* Mn2UB2 [#139]: DFT (r2SCAN) cell volume (10 atoms) 122.7 Å³, volume per atom 12.27 Å³
* HfIr2 [I41/amd]: DFT (r2SCAN) conventional cell volume (Z = 8) 383.0 Å³
* WPdCa2O6 [#14]: DFT (r2SCAN) cell volume V (20 atoms) 244.0 Å³, volume per atom 12.20 Å³
* InHgPSe [#160]: DFT (PBEsol) cell volume (hexagonal axes, 12 atoms) 323.7 Å³
* EuLi4P2 [#166]: DFT (r2SCAN) unit-cell volume (hexagonal axes) 360.6 Å³, number of formula units Z 3
* Na3MnIn3O8 [R-3m]: r²SCAN+U unit cell volume (hexagonal axes) 567.0 Å³, number of atoms in the cell 45, volume per atom 12.60 Å³
* ZrNi2Be2Si [P-62m]: DFT (r2SCAN) volume of the unit cell 215.3 Å³, number of atoms in the cell 18
* chalcopyrite SnZnP2: DFT (PBEsol) unit cell volume 356.5 Å³, number of atoms in the cell 16
* Ga4Zn4Ag [#139]: DFT (r2SCAN) unit-cell volume (18 atoms) 288.5 Å³, volume per atom 16.03 Å³
* Mg16LaLi12 [#217]: DFT (r2SCAN) unit-cell volume (Z = 2) 1261 Å³
* Sn2PbBaO6 [#38]: PET-OMat-S (machine-learned potential) volume of the conventional unit cell (Z = 2) 291.0 Å³, volume per atom 14.55 Å³
* Sn4Ni2Co [#166]: DFT (PBEsol) unit cell volume (hexagonal axes) 375.7 Å³, number of formula units Z 3
* TlCl2 [#88]: rev-vdW-DF2 volume of the unit cell 757.0 Å³, number of atoms in the cell 24
* Cs3PtH [Pm-3m]: r²SCAN+rVV10 cell volume (5 atoms) 169.7 Å³
* AgSbTe4 [#63]: rev-vdW-DF2 cell volume (Z = 4) 706.8 Å³
* LiRuNiGa [F-43m]: TM unit cell volume (Z = 4) 191.6 Å³
* SnAgF6 [#2]: DFT (r2SCAN) volume of the unit cell (8 atoms) 116.3 Å³, volume per atom 14.54 Å³
* AlCuSe2 [#25]: DFT (r2SCAN) volume of the unit cell (4 atoms) 86.22 Å³, volume per atom 21.55 Å³
* VTaZrSi6 [#3]: DFT (PBEsol) unit cell volume 129.0 Å³, number of formula units Z 1
* Na5FCl4 [#139]: SevenNet-l3i5+D3(BJ) (machine-learned potential) unit cell volume 439.0 Å³, number of atoms in the cell 20
* InIr2Mg [#225]: DFT-LDA cell volume V 244.8 Å³, number of atoms in the cell 16, volume per atom 15.30 Å³
* Co3RhPt2Al8 [Cm]: r²SCAN+rVV10 cell volume (28 atoms) 383.5 Å³
* Al2GaCr [#139]: DFT (PBEsol) volume of the conventional unit cell 112.0 Å³, number of atoms in the cell 8
* Zn2CO3S [#56]: r²SCAN+rVV10 unit cell volume 390.3 Å³, number of formula units Z 4, volume per atom 13.94 Å³
* Hf3Se4Te2 [#12]: rVV10 unit cell volume 503.3 Å³, number of formula units Z 2
* LiVS3 [Cm]: optB88-vdW unit cell volume (10 atoms) 217.9 Å³
* Ir3NiCa2Sb4 [#115]: DFT (r2SCAN) volume of the conventional unit cell (Z = 1) 212.5 Å³
* TaHfSrKN4 [#10]: DFT (r2SCAN) conventional cell volume 225.3 Å³, number of formula units Z 2
* Fe2S3N [Cc]: r²SCAN+rVV10 cell volume V (Z = 4) 281.9 Å³
* Hf3NbFe8 [P3m1]: PET-OMat-S (machine-learned potential) cell volume 164.6 Å³, number of atoms in the cell 12
* AlCo2Sc [#225]: DFT (r2SCAN) unit cell volume 210.2 Å³, number of formula units Z 4, volume per atom 13.14 Å³
* AuRh2La2 [#65]: DFT (r2SCAN) cell volume V 232.2 Å³, number of atoms in the cell 10